First-principles data

Compound & Space group & System & Method & HSE06-BTE average phonon linewidth normalized by frequency at 300 K with mass substitution on one element [%] & Coherence fraction κ$_{C}$/κ$_{L}$ at 300 K (HSE06 phonon BTE, one element's mass changed) [%] & Four-phonon scattering fraction for heat-carrying phonons at 300 K (BTE, HSE06, one element's mass changed) [%] & Phonon mean free path at 50% cumulative lattice thermal conductivity at 300 K (BTE, HSE06, one element's mass changed) [nm] \\
\hline
K$_{2}$Fe$_{4}$O$_{7}$ & P-31m & temperature: 300, mass of: K, mass: 7.0 & Boltzmann equation in the hybrid HSE06, with K's mass set to 7 & 3.02 & 9.54 & 9.1 & 33.8 \\